DFT results

Within r2SCAN meta-GGA, tetragonal Mg2ScAl [I4/mmm, no. 139] is found to have a cell volume V of 332.2 Å³, a number of atoms in the cell of 16 and a volume per atom of 20.76 Å³.
Within r2SCAN+rVV10, ReOs3Si3As [R3] is found to have a cell volume (hexagonal axes, Z = 3) of 335.5 Å³.
tetragonal Ba8Zn7SnAs8F8 [I-4m2, no. 119] was studied in r2SCANh, where its volume of the conventional unit cell (64 atoms) equals 1411 Å³.
double perovskite Ca2FeOsO6 was studied in r2SCAN+U, where its unit cell volume (Z = 2) equals 227.6 Å³.
Zr3Cu2As2Te2 [P-3m1] was studied in DFT (PBEsol), where its unit cell volume equals 183.8 Å³, its number of atoms in the cell equals 9 and its volume per atom equals 20.42 Å³.
Within vdW-DF-cx, tetragonal Rb3AlF6 [I4/mmm, no. 139] is found to have a volume of the conventional unit cell of 360.7 Å³ and a number of formula units Z of 2.
Within PBE+U, orthorhombic La4AgNiO8 [Cmmm, no. 65] is found to have a conventional cell volume (Z = 2) of 408.5 Å³.
Ba2Cu3Ag14 [R-3m] was studied in r2SCAN meta-GGA, where its unit cell volume (hexagonal axes, Z = 3) equals 1105 Å³ and its volume per atom equals 19.38 Å³.
Cu3Mg2GaO8 [R-3m] was studied in r2SCAN meta-GGA, where its conventional cell volume (hexagonal axes, Z = 3) equals 430.1 Å³.
Within DFT (PBEsol), MgAlB4 [Immm] is found to have a unit cell volume of 106.1 Å³, a number of atoms in the cell of 12 and a volume per atom of 8.841 Å³.
Within r2SCAN+rVV10, orthorhombic Tl2AsF5 [Cmcm, no. 63] is found to have a cell volume V of 544.0 Å³ and a number of formula units Z of 4.
Pb3Ge4S3Se4 [R3m] was studied in DFT-LDA, where its unit-cell volume (hexagonal axes) equals 954.0 Å³ and its number of atoms in the cell equals 42.
Within SevenNet-0 (machine-learned potential), rhombohedral SrIn2SnO6 [R-3, no. 148] is found to have a unit cell volume (hexagonal axes) of 481.3 Å³, a number of atoms in the cell of 30 and a volume per atom of 16.04 Å³.
hexagonal Ti7P3 [P6_3mc, no. 186] was studied in DFT (PBEsol), where its conventional cell volume (20 atoms) equals 296.6 Å³.
Within MACE-MPA-0 (machine-learned potential), hexagonal HfNbC2 [P-6m2, no. 187] is found to have a cell volume of 54.57 Å³ and a number of formula units Z of 1.
orthorhombic TiAl3 [Pmm2, no. 25] was studied in r2SCAN meta-GGA, where its unit-cell volume (4 atoms) equals 63.80 Å³.
Within r2SCAN meta-GGA, 211 MAX phase Nb2AlC is found to have a unit-cell volume of 116.4 Å³, a number of formula units Z of 2 and a volume per atom of 14.55 Å³.
Within r2SCAN meta-GGA, cubic K2CaMgF6 [Fm-3m, no. 225] is found to have a unit cell volume of 587.4 Å³ and a number of formula units Z of 4.
Within PET-MAD-S 1.6 (machine-learned potential), trigonal Ga2Al2SbAs3 [P3m1, no. 156] is found to have a cell volume (8 atoms) of 194.8 Å³ and a volume per atom of 24.36 Å³.
Within PBE+D3, orthorhombic Sn2Ge5Si [Aem2, no. 39] is found to have a unit cell volume (32 atoms) of 847.6 Å³ and a volume per atom of 26.49 Å³.
Within r2SCAN meta-GGA, Zr4Nb3 [P21/m] is found to have a cell volume V (Z = 2) of 292.5 Å³.
CeBr2Cl [Cmcm] was studied in r2SCAN+rVV10, where its cell volume (16 atoms) equals 467.2 Å³.
cubic Rb2HgTe [Fm-3m, no. 225] was studied in HSE06 hybrid DFT, where its unit cell volume equals 660.0 Å³ and its number of atoms in the cell equals 16.
Within r2SCAN meta-GGA, orthorhombic Ti4CoNi3 [Amm2, no. 38] is found to have a unit-cell volume of 213.0 Å³ and a number of atoms in the cell of 16.
Within DFT (PBEsol), tetragonal Sc2ZrIn [P4/mmm, no. 123] is found to have a cell volume of 89.11 Å³ and a number of atoms in the cell of 4.
monoclinic CaBeSe2 [Cm, no. 8] was studied in PET-OMAD-S (machine-learned potential), where its unit-cell volume (Z = 4) equals 359.4 Å³ and its volume per atom equals 22.46 Å³.
Within r2SCAN meta-GGA, triclinic ZnAuF5 [P-1, no. 2] is found to have a volume of the conventional unit cell (Z = 1) of 97.44 Å³.
Within r2SCAN meta-GGA, rhombohedral PbCoC2O6 [R-3m, no. 166] is found to have a unit cell volume (hexagonal axes, Z = 3) of 348.7 Å³.
orthorhombic SrLaTi2O5F [Pmc2_1, no. 26] was studied in r2SCAN meta-GGA, where its unit cell volume (20 atoms) equals 251.8 Å³.
tetragonal RbBrF [I4/mmm, no. 139] was studied in DFT (PBEsol), where its unit cell volume (12 atoms) equals 313.9 Å³.
Within HSE06 hybrid DFT, rhombohedral Pb7S2Se3Te2 [R3m, no. 160] is found to have a unit cell volume (hexagonal axes, Z = 3) of 1659 Å³ and a volume per atom of 39.50 Å³.
Within DFT (PBEsol), hexagonal ZrPt3 [P6_3/mmc, no. 194] is found to have a unit cell volume (Z = 2) of 127.8 Å³.